CsNb6S8 (P-3); DFT-r2SCAN; visible transmittance T_vis at a film thickness of 10 nm: 30 %; width of the hyperbolic region: 0.48 eV; interband ε_2 averaged over 800–2500 nm: 5.7